Computed values

Ir on the Ru site in half-Heusler RuTaSb (1 out of 8) was studied in TPSS (remark: doubtful: it includes the strain energy of another functional's geometry), where its substitution energy equals 0.30 eV.
I on the Te site (site 1 of 4) in monoclinic BiSb3Se2Te4 (space group Cm, No. 8) (1 out of 12) was studied in LDA (remark: doubtful: it includes the strain energy of another functional's geometry), where its substitution energy equals -0.33 eV.
Within r2SCAN+D3(BJ), As substituting for S in corderoite (Hg3S2Cl2) (space group I213) (1 in 8) (remark: doubtful: it includes the strain energy of another functional's geometry) is found to have a substitution energy of 1.60 eV.
Within PBEsol, Au on the Ni site in cubic Ni2Th (space group Fd-3m, No. 227) (1 out of 16) is found to have a substitution energy of 0.12 eV.
Within rev-vdW-DF2, Te on the Sb site (next to 2 Ga and 2 In) in monoclinic GaIn2Sb3 (space group Cm, No. 8) (1 out of 15) (remark: doubtful: it includes the strain energy of another functional's geometry) is found to have a substitution energy of -0.23 eV.
Within SevenNet-0+D3(BJ) (machine-learned potential), Pb on the Al site (site 1 of 3) in trigonal Al3Ga2InN6 (space group P3m1, No. 156) (1 out of 9) is found to have a substitution energy of 5.06 eV.
C on the N site (site 4 of 4) in trigonal AlGa2N2P (space group P3m1, No. 156) (1 out of 12) was studied in PBE, where its substitution energy equals 0.81 eV.
Ga on the Al site in tetragonal AlIn2As3 (space group I-4m2, No. 119) (1 out of 5) was studied in LDA (remark: doubtful: it includes the strain energy of another functional's geometry), where its substitution energy equals 0.39 eV.
Co on the Fe site in rhombohedral FeCrO3 (space group R-3, No. 148) (1 out of 8) was studied in PBE, where its substitution energy equals 0.84 eV.
Within r2SCAN+rVV10, P on the Ge site in cubic Si4GeC3 (space group P-43m, No. 215) (1 out of 4) (remark: doubtful: it includes the strain energy of another functional's geometry) is found to have a substitution energy of -2.59 eV.
S on the Se site (next to 1 In and 2 Sb) in triclinic InSb3Se2Te4 (space group P1, No. 1) (1 out of 6) was studied in PBE+D3 (remark: doubtful: it includes the strain energy of another functional's geometry), where its substitution energy equals 0.00 eV.